Computed values

Within r2SCAN meta-GGA, intermetallic MgRuIn$_{4}$ (I4/mcm, no. 140) is found to have an E above hull of 83 meV per atom, a cohesive energy of 3.06 eV per atom, a N(E$_{F}$) of 0.58 per eV per atom, a γ$_{band}$ of 8.22 mJ/(mol K²) and a ρ$_{calc}$ of 7.46 g/cm3.
the palladium tin antimonide Pd$_{7}$SnSb$_{2}$ (I4/mmm, no. 139) was studied in r2SCAN meta-GGA, where its E above hull equals 30 meV per atom, its cohesive energy equals 4.15 eV per atom, its N(E$_{F}$) equals 0.27 per eV per atom, its γ$_{band}$ equals 6.4 mJ/(mol K²), its ρ$_{calc}$ equals 10.25 g/cm3 and its ΔE$_{f}$ with SOC equals -0.436 eV per atom.
intermetallic ZrNi$_{4}$Ir (F$\bar{4}$3m, no. 216) was studied in r2SCAN meta-GGA, where its E above hull equals 0.0 meV per atom, its cohesive energy equals 5.63 eV per atom, its N(E$_{F}$) equals 0.69 per eV per atom, its γ$_{band}$ equals 9.72 mJ/(mol K²), its ρ$_{calc}$ equals 11.41 g/cm3 and its ΔE$_{f}$ with SOC equals -0.393 eV per atom.
Within r2SCAN meta-GGA, the zirconium palladium silicide Zr$_{2}$PdSi$_{2}$ (C2/m, no. 12) is found to have an E above hull of 34 meV per atom, a cohesive energy of 5.95 eV per atom, a N(E$_{F}$) of 0.42 per eV per atom, a γ$_{band}$ of 4.90 mJ/(mol K²) and a ρ$_{calc}$ of 6.71 g/cm3.
intermetallic MnIrPdAl (I$\bar{4}$m2, no. 119) was studied in r2SCAN meta-GGA, where its E above hull equals 44 meV per atom, its cohesive energy equals 5.26 eV per atom, its N(E$_{F}$) equals 0.14 per eV per atom, its γ$_{band}$ equals 1.28 mJ/(mol K²), its ρ$_{calc}$ equals 11.24 g/cm3 and its ΔE$_{f}$ with SOC equals -0.733 eV per atom.
Within r2SCAN meta-GGA, Ca4Au3Al (Pmm2) is found to have an E above hull of 58 meV per atom, a cohesive energy of 3.46 eV per atom, a N(E$_{F}$) of 0.64 per eV per atom, a γ$_{band}$ of 12.00 mJ/(mol K²), a ρ$_{calc}$ of 6.24 g/cm3 and a ΔE$_{f}$ with SOC of -0.703 eV per atom.
Sr4Pd2Al3 (C2/m) was studied in r2SCAN meta-GGA, where its E above hull equals 62 meV per atom, its cohesive energy equals 3.37 eV per atom, its N(E$_{F}$) equals 0.55 per eV per atom, its γ$_{band}$ equals 11.61 mJ/(mol K²) and its ρ$_{calc}$ equals 4.18 g/cm3.
Within r2SCAN meta-GGA, intermetallic LaPd$_{2}$Al$_{10}$ (Fmmm, no. 69) is found to have an E above hull of 60 meV per atom, a cohesive energy of 4.13 eV per atom, a N(E$_{F}$) of 0.36 per eV per atom, a γ$_{band}$ of 11.0 mJ/(mol K²) and a ρ$_{calc}$ of 4.63 g/cm3.
Within r2SCAN meta-GGA, D023 Ag$_{3}$Mg (I4/mmm, no. 139) is found to have an E above hull of 0.0 meV per atom, a cohesive energy of 2.71 eV per atom, a N(E$_{F}$) of 0.24 per eV per atom, a γ$_{band}$ of 2.24 mJ/(mol K²) and a ρ$_{calc}$ of 8.29 g/cm3.
Within r2SCAN meta-GGA, the strontium calcium platinum germanide Sr$_{2}$CaPt$_{4}$Ge$_{3}$ (P$\bar{4}$m2, no. 115) is found to have an E above hull of 102 meV per atom, a cohesive energy of 4.87 eV per atom, a N(E$_{F}$) of 0.53 per eV per atom, a γ$_{band}$ of 12.4 mJ/(mol K²), a ρ$_{calc}$ of 9.62 g/cm3 and a ΔE$_{f}$ with SOC of -0.834 eV per atom.
Within r2SCAN meta-GGA, intermetallic WPd$_{4}$ (R$\bar{3}$m, no. 166) is found to have an E above hull of 102 meV per atom, a cohesive energy of 4.87 eV per atom, a N(E$_{F}$) of 1.08 per eV per atom, a γ$_{band}$ of 12.75 mJ/(mol K²), a ρ$_{calc}$ of 13.45 g/cm3 and a ΔE$_{f}$ with SOC of 0.008 eV per atom.
Within r2SCAN meta-GGA, the barium iridium phosphide BaIr$_{2}$P$_{2}$ (C2/c, no. 15) is found to have an E above hull of 0.0 meV per atom, a cohesive energy of 5.62 eV per atom, a N(E$_{F}$) of 0.26 per eV per atom, a γ$_{band}$ of 3.05 mJ/(mol K²), a ρ$_{calc}$ of 9.70 g/cm3 and a ΔE$_{f}$ with SOC of -0.997 eV per atom.
La2MgPt3Si4 (P-4m2) was studied in r2SCAN meta-GGA, where its E above hull equals 1 meV per atom, its cohesive energy equals 5.60 eV per atom, its N(E$_{F}$) equals 0.33 per eV per atom, its γ$_{band}$ equals 7.7 mJ/(mol K²), its ρ$_{calc}$ equals 8.82 g/cm3 and its ΔE$_{f}$ with SOC equals -1.063 eV per atom.
K2CdU2Se6 (C2/m) was studied in r2SCAN+rVV10, where its E above hull equals 27 meV per atom, its cohesive energy equals 4.25 eV per atom, its N(E$_{F}$) equals 0.23 per eV per atom, its γ$_{band}$ equals 6.1 mJ/(mol K²), its ρ$_{calc}$ equals 5.58 g/cm3 and its ΔE$_{f}$ with SOC equals -1.399 eV per atom.
Within r2SCAN meta-GGA, intermetallic Gd$_{5}$Ru$_{2}$ (C2/c, no. 15) is found to have an E above hull of 0.0 meV per atom, a cohesive energy of 4.94 eV per atom, a N(E$_{F}$) of 0.74 per eV per atom, a γ$_{band}$ of 12.18 mJ/(mol K²) and a ρ$_{calc}$ of 8.81 g/cm3.
Within r2SCAN+rVV10, the rubidium magnesium tin arsenide Rb$_{2}$Mg$_{3}$SnAs$_{4}$ (Cm, no. 8) is found to have an E above hull of 0.0 meV per atom, a cohesive energy of 2.97 eV per atom, a N(E$_{F}$) of 0.012 per eV per atom, a γ$_{band}$ of 0.3 mJ/(mol K²), a ρ$_{calc}$ of 3.90 g/cm3 and a ΔE$_{f}$ with SOC of -0.688 eV per atom.
the titanium vanadium sulfide Ti$_{3}$VS$_{6}$ (P$\bar{3}$1c, no. 163) was studied in r2SCAN meta-GGA, where its E above hull equals 0.0 meV per atom, its cohesive energy equals 5.21 eV per atom, its N(E$_{F}$) equals 0.48 per eV per atom, its γ$_{band}$ equals 11.3 mJ/(mol K²) and its ρ$_{calc}$ equals 3.62 g/cm3. Experiment gives V0.3333TiS2 (alloy) a Sommerfeld coefficient of 50 mJ/(mol K²).
intermetallic Mo$_{2}$Rh$_{5}$Pt$_{2}$ (C2/m, no. 12) was studied in r2SCAN meta-GGA, where its E above hull equals 69 meV per atom, its cohesive energy equals 5.74 eV per atom, its N(E$_{F}$) equals 0.85 per eV per atom, its γ$_{band}$ equals 18.09 mJ/(mol K²), its ρ$_{calc}$ equals 14 g/cm3 and its ΔE$_{f}$ with SOC equals -0.196 eV per atom.
intermetallic Sc$_{2}$MgAg$_{3}$ (P$\bar{3}$m1, no. 164) was studied in r2SCAN meta-GGA, where its E above hull equals 4 meV per atom, its cohesive energy equals 3.32 eV per atom, its N(E$_{F}$) equals 0.63 per eV per atom, its γ$_{band}$ equals 8.88 mJ/(mol K²) and its ρ$_{calc}$ equals 6.29 g/cm3.
Within r2SCAN meta-GGA, the zirconium platinum copper silicide ZrPtCuSi$_{2}$ (I$\bar{4}$m2, no. 119) is found to have an E above hull of 0.0 meV per atom, a cohesive energy of 5.70 eV per atom, a N(E$_{F}$) of 0.24 per eV per atom, a γ$_{band}$ of 2.80 mJ/(mol K²), a ρ$_{calc}$ of 8.91 g/cm3 and a ΔE$_{f}$ with SOC of -0.772 eV per atom.
Within r2SCAN meta-GGA, the neodymium cobalt germanide NdCoGe$_{2}$ (Cmcm, no. 63) is found to have an E above hull of 0.0 meV per atom, a N(E$_{F}$) of 0.39 per eV per atom, a γ$_{band}$ of 3.72 mJ/(mol K²), a ρ$_{calc}$ of 7.82 g/cm3 and a total magnetization excluding 4f moments of 0.00 μB per formula unit.
the yttrium tantalum platinum silicide Y$_{2}$TaPt$_{4}$Si$_{3}$ (P$\bar{4}$m2, no. 115) was studied in r2SCAN meta-GGA, where its E above hull equals 61 meV per atom, its cohesive energy equals 6.37 eV per atom, its N(E$_{F}$) equals 0.49 per eV per atom, its γ$_{band}$ equals 11.6 mJ/(mol K²), its ρ$_{calc}$ equals 11.35 g/cm3 and its ΔE$_{f}$ with SOC equals -1.076 eV per atom.
Within r2SCAN meta-GGA, the zirconium copper arsenide Zr$_{2}$Cu$_{4}$As$_{5}$ (I4/mmm, no. 139) is found to have an E above hull of 36 meV per atom, a cohesive energy of 4.24 eV per atom, a N(E$_{F}$) of 0.22 per eV per atom, a γ$_{band}$ of 5.7 mJ/(mol K²) and a ρ$_{calc}$ of 7.46 g/cm3.
FePS (Pmn2$_{1}$, no. 31) was studied in r2SCAN meta-GGA, where its E above hull equals 20 meV per atom, its cohesive energy equals 4.15 eV per atom, its N(E$_{F}$) equals 0.12 per eV per atom, its γ$_{band}$ equals 0.87 mJ/(mol K²) and its ρ$_{calc}$ equals 4.90 g/cm3. In experiments on FePS (arsenopyrite type, P21/c), the density is 4.84 g/cm³ (298 K, X-ray density).
the iron aluminum silicide Fe$_{2}$AlSi (P4/mmm, no. 123) was studied in r2SCAN meta-GGA, where its E above hull equals 44 meV per atom, its cohesive energy equals 4.63 eV per atom, its N(E$_{F}$) equals 0.63 per eV per atom, its γ$_{band}$ equals 5.96 mJ/(mol K²) and its ρ$_{calc}$ equals 6.47 g/cm3.
intermetallic BaSr$_{3}$Au$_{3}$ (Cmcm, no. 63) was studied in r2SCAN meta-GGA, where its E above hull equals 74 meV per atom, its cohesive energy equals 3.18 eV per atom, its N(E$_{F}$) equals 0.73 per eV per atom, its γ$_{band}$ equals 11.97 mJ/(mol K²), its ρ$_{calc}$ equals 6.28 g/cm3 and its ΔE$_{f}$ with SOC equals -0.648 eV per atom.
Within r2SCAN meta-GGA, intermetallic YHfRu$_{2}$ (Fm$\bar{3}$m, no. 225) is found to have an E above hull of 52 meV per atom, a cohesive energy of 6.32 eV per atom, a N(E$_{F}$) of 0.40 per eV per atom, a γ$_{band}$ of 3.76 mJ/(mol K²), a ρ$_{calc}$ of 10.82 g/cm3 and a ΔE$_{f}$ with SOC of -0.555 eV per atom.
the barium gallium germanide Ba$_{2}$Ga$_{5}$Ge$_{3}$ (Ibam, no. 72) was studied in r2SCAN meta-GGA, where its E above hull equals 66 meV per atom, its cohesive energy equals 3.42 eV per atom, its N(E$_{F}$) equals 0.28 per eV per atom, its γ$_{band}$ equals 6.6 mJ/(mol K²) and its ρ$_{calc}$ equals 6.11 g/cm3.
carbon (C) (R$\bar{3}$m, no. 166) was studied in r2SCAN+rVV10, where its E above hull equals 6 meV per atom, its cohesive energy equals 7.70 eV per atom, its N(E$_{F}$) equals 0.011 per eV per atom, its γ$_{band}$ equals 0.03 mJ/(mol K²) and its ρ$_{calc}$ equals 2.22 g/cm3. Experimentally, C (graphite, P63/mmc) has a Sommerfeld coefficient of 0.014 mJ/(mol K²). Experimentally, C (phase not stated) has a cohesive energy of 7.36 eV per atom (heats of formation). Experimentally, C (pyrolytic carbon) has a density of 2.2 g/cm³ (pyrolytic carbon, high-temperature CVD).
Within r2SCAN meta-GGA, intermetallic Fe$_{2}$CoAl (P4mm, no. 99) is found to have an E above hull of 83 meV per atom, a cohesive energy of 4.62 eV per atom, a N(E$_{F}$) of 0.69 per eV per atom, a γ$_{band}$ of 6.52 mJ/(mol K²) and a ρ$_{calc}$ of 6.95 g/cm3.
InScPo$_{2}$ (R$\bar{3}$m, no. 166) was studied in r2SCAN+rVV10, where its E above hull equals 31 meV per atom, its cohesive energy equals 3.68 eV per atom, its N(E$_{F}$) equals 0.13 per eV per atom, its γ$_{band}$ equals 1.24 mJ/(mol K²), its ρ$_{calc}$ equals 7.41 g/cm3 and its ΔE$_{f}$ with SOC equals -0.640 eV per atom.
intermetallic Ti$_{2}$VRh (P4/mmm, no. 123) was studied in r2SCAN meta-GGA, where its E above hull equals 6 meV per atom, its cohesive energy equals 5.37 eV per atom, its N(E$_{F}$) equals 0.78 per eV per atom, its γ$_{band}$ equals 7.40 mJ/(mol K²) and its ρ$_{calc}$ equals 6.91 g/cm3.